First-principles data

Crystal & Space group & Theory & Magnetisation [T] \\
\hline
GaPuF6 & Fm-3m & r²SCAN+U & 0.40 \\